DFT results

Task: estimate the DFT-r2SCAN result for BaNd2FeS5 (I4/mcm).
Answer: occupied S 3p band center relative to the valence band maximum -3.42 eV